Computed values

crystal  space group  system  method  result
C2Zr3  P-3m1  -  DFT-r2SCAN  elastic stiffness C11 331 GPa; elastic stiffness C12 93.0 GPa; elastic stiffness C13 64.5 GPa; elastic stiffness C33 236 GPa; elastic stiffness C44 19.8 GPa; elastic stiffness C14 -18.8 GPa
BiSi2Zr5  I4/mcm  -  DFT-r2SCAN  elastic shear modulus 71.1 GPa; modulus of elasticity 178 GPa; ν 0.26; ρ 7.25 g/cm3; bulk modulus 120 GPa; universal anisotropy 0.23
Mo3GaC2  P63/mmc  on the lattice of Nb3GaC2  DFT-HSE06  electronic density of states near the Fermi level (within about 0.4 eV) 0.579 states/eV per atom
ErNa2SbTe4  P2/m  -  r²SCAN+rVV10 shifted to the HSE06 gap  n (λ = 589 nm, E nearly ⊥ ab) 3.63; refractive index at 589 nm in a direction 4° from the a axis 4.89; refractive index at 589 nm for light polarized along b 5.07